Formula & Symmetry & Method & V/N [Å³/atom] \\
\hline
lutetium hafnium oxide Lu2Hf5O13 & #1 & r2SCANh & 12 \\
Ba2PbSe4 & P21/m & r²SCAN & 34 \\
Na2TiN2 & Ibam & r²SCAN & 15 \\
Pb2OSe & P21/m & rev-vdW-DF2 & 26 \\